When Sc₂GaN₃ (space group Cmc2₁, No. 36) is calculated with r²SCAN, the calculated density is 4.41 g cm⁻³, the energy above the convex hull of competing phases is 200 meV per atom and the crystal binding energy relative to isolated atoms is 5.68 eV per atom.